formula  symmetry  functional  remark  result
trigonal PtCaTeO$_6$  P312  r2SCAN meta-GGA  signs depend on the cell's orientation  EO coefficient r22 -0.48 pm/V; EO coefficient r41 -0.09 pm/V
cubic GeAs$_4$S$_8$  F$\bar{4}$3m  r2SCAN meta-GGA  signs depend on the cell's orientation  EO coefficient r41 3.25 pm/V